First-principles data

CaCrGe3 [P63/mmc] was studied in r2SCAN meta-GGA, where its d ln μ/d ln V of the magnetic moment μ equals 1.55 and its bulk modulus (K) equals 68.7 GPa.

SrIrIn2Ga2 [Pmma] was studied in r2SCAN meta-GGA, where its Fermi-level density of states g(EF) in the presence of SOC equals 0.24 per eV per atom.

Bi1 Sc4 Se3 [I4/mmm] was studied in DFT-LDA (remark: doubtful: it includes the strain energy of another functional's geometry), where its E_form equals -1.40 eV atom⁻¹.

Within rVV10, Se2 Sn1 Zn1 [P63mc] is found to have a wavenumber of the lowest-lying optical phonon at the Brillouin zone centre (negative if imaginary) of 14.63 cm⁻¹.

Within r2SCAN and HSE06, Ca1 F6 Nb1 [P-1] is found to have a largest ωLO among the polar modes of 656 cm⁻¹.

As1 K1 Zn1 [P63/mmc] was studied in AFQMC on cohesion (against r2SCAN+rVV10), where its ΔE_coh (AFQMC − DFT) equals -0.20 eV atom⁻¹.

Within r2SCAN meta-GGA, Br3 C2 Gd4 [Pnma] is found to have an interband ε2 at 3 eV of 4.9 and an interband ε2 at 5 eV of 4.3.

Ag1 Al1 Au2 [Imm2] was studied in r2SCAN meta-GGA, where its interband ε2 at 3 eV equals 8.7 and its interband ε2 at 5 eV equals 4.5.

K3CdF6 [P21/c] was studied in r2SCAN meta-GGA, where its E_form equals -2.53 eV atom⁻¹.

A Th interstitial (Th_i) in F1 N1 Th1 [R-3m] was studied in r2SCAN with HSE06 band edges (remark: further charges may be stable), where its (+/0) CTL above the VBM equals 2.42 eV and its (+/0) CTL below the CBM equals 0.87 eV.

Fe3 Mo1 [P63/mmc] was studied in PBEsol+SOC, where its near-Fermi-level density of states (DOS, window half-width ≈ 0.2 eV) equals 1.215 states/eV per atom, its highest spin moment of any atom equals 0.404 μB and its largest magnitude of the atomic orbital moment μL equals 0.023 μB.

Ga6 Ni1 Pt1 [C2/m] was studied in r2SCAN meta-GGA, where its unscreened Drude plasma energy equals 6.17 eV, its unscreened plasma energy (minimum over polarisation directions) equals 5.78 eV, its lowest plasmon energy equals 14.78 eV, its quasi-static Q_LSPR (−ε1/ε2) at 633 nm equals 0.59, its opaque-surface solar absorptance α_sol equals 29 % and its luminous transmittance of a 10 nm thick film equals 20 %.

Within r2SCAN meta-GGA, Ba1 O6 Pu1 Rh1 [P-31c] is found to have an absolute local spin moment on Pu including SOC of 1.21 μB.

Within HSE06 + spin-orbit coupling, positive charge carriers (holes) in Mg1 Ru1 Sn4 [I4/mcm] is found to have a thermopower at 900 K for a doping level of 1e+18 cm⁻³ of 1 μV/K, a thermopower at 900 K for a doping level of 1e+19 cm⁻³ of 2 μV/K, a thermopower at 900 K for a doping level of 1e+20 cm⁻³ of 3 μV/K and a thermopower at 900 K for a doping level of 1e+21 cm⁻³ of 12 μV/K.

CuInS2(110) (I-42d) covered by Cu2SnS3(010) (Cc) was studied in r2SCAN+rVV10, where its W_sep equals 1.32 J/m², its shortest nearest-neighbour distance across the interface equals 2.27 angstrom and its dipole-induced potential shift at the interface equals 0.289 eV.

O1 Ti5 [C2/c] was studied in r2SCAN meta-GGA, where its reflectivity (450 nm) equals 53 %, its reflectivity (550 nm) equals 56 %, its reflectivity (633 nm) equals 57 % and its reflectivity (650 nm) equals 57 %.

SrRhIrP2 [I-4m2] was studied in r2SCAN meta-GGA, where its unscreened Drude plasma energy equals 4.41 eV, its lowest plasmon energy equals 17.83 eV, its opaque-surface solar absorptance α_sol equals 52 %, its luminous transmittance of a 10 nm thick film equals 42 %, its width of the energy range where the principal components of Re ε differ in sign equals 0.00 eV and its average interband ε₂ between 800 and 2500 nm equals 15.

P63/mmc Hf(10-11) on Fm-3m TiC(100) was studied in r2SCAN+rVV10, where its W_sep equals 3.90 J/m², its shortest nearest-neighbour distance across the interface equals 2.21 angstrom and its work function difference (film minus the substrate) equals -0.670 eV.

Ca5 Zn1 [P4/mmm] was studied in r2SCAN meta-GGA, where its average Bader charge of Ca equals 0.41 e and its average Bader charge of Zn equals -2.05 e.

Within r2SCAN+rVV10, Cu1 Ge1 In1 Se4 [I-4] is found to have an avg. Bader vol. (Cu) of 15.3 Å^3, an avg. Bader vol. (In) of 20.8 Å^3, an avg. Bader vol. (Ge) of 16.0 Å^3 and an avg. Bader vol. (Se) of 30.9 Å^3.

A Ni substitutional on Ca (Ni_Ca) in Ca2 Sr1 Te3 [Immm] was studied in r2SCAN+rVV10 with HSE06 band edges, where its number of unpaired electrons in the +1 charge state equals 1, its number of unpaired electrons in the 0 charge state equals 2, its number of unpaired electrons in the -1 charge state equals 1 and its number of unpaired electrons in the -2 charge state equals 0.00.

LiBa2CoH6 [P-3m1] was studied in r2SCAN meta-GGA, where its electron DOS effective mass equals 2.1 m₀, its NC (300 K) equals 7.7e+19 cm⁻³, its E(next same-spin CB) − E(lowest CB) equals 0.12 eV, its hole mass equals 0.40 m₀, its effective hole mass for density of states calculations equals 0.91 m₀ and its 300 K effective density of valence-band states NV equals 2.2e+19 cm⁻³.

A (111)-oriented surface of Cr1 F6 Na1 Rb2 [Fm-3m] was studied in r2SCAN+U, where its surface energy per unit area equals 0.52 J/m².

Within DFT-LDA, a sheet of PbSnSe2 (two layers, turned 180°, Pb over a deeper Se) is found to have a near-Fermi-level density of states (DOS, window half-width ≈ 0.2 eV) of 0.292 states/eV per atom.

A chemically disordered alloy of VxMn1−xB2 (x = 0.75) [P6/mmm] was studied in r2SCAN meta-GGA, where its mean absolute spin magnetic moment within Mn atomic spheres equals 2.85 μB and its mean absolute spin magnetic moment within V atomic spheres equals 0.15 μB.

Within r2SCAN+rVV10, P1 Se2 Zr2 [R-3m] is found to have an interband ε2 at 3 eV of 10 and an interband ε2 at 5 eV of 9.6.

C1 Nb2 [P-3m1] was studied in r2SCAN meta-GGA, where its electric field gradient Vzz at Nb equals -2.82 ×10²¹ V/m², its Nb-site field-gradient asymmetry parameter equals 0.00, its absolute value of eQV_zz/h at the niobium nucleus equals 21.8 MHz, its highest Nb NQR frequency equals 3.64 MHz and its electric field gradient Vzz at C equals -0.02 ×10²¹ V/m².

Cu1 La1 P2 Zn1 [P2/m] was studied in r2SCAN meta-GGA, where its theoretical density equals 5.68 g/cc and its cohesive energy equals 4.13 eV atom⁻¹.

Within r2SCAN meta-GGA, a (011)-oriented surface of Cu3 H1 Rh1 [Imma] is found to have an adsorption energy of the undissociated CH4 molecule with the r²SCAN meta-GGA of -0.14 eV.

Within r2SCAN meta-GGA, Al2 Ni1 [Fm-3m] is found to have an E_form of -0.45 eV atom⁻¹.

Within MACE-MPA-0 (machine-learned potential), Ta1 Zr2 [I4/mmm] is found to have an E_form of 0.14 eV atom⁻¹.

Within r2SCAN shifted to the HSE06 gap + spin-orbit coupling, BiIrCl6 [C2] is found to have a calculated onset energy in excess of the band gap Eg of 0.11 eV, a direct absorption onset at α = 10 μm⁻¹ of 2.76 eV, an optical absorption coefficient for vertical transitions at a wavelength of 589 nm of 0.00 per μm and a η_max of an ideal 0.5 μm thick solar cell (direct transitions only) of 9.0 %.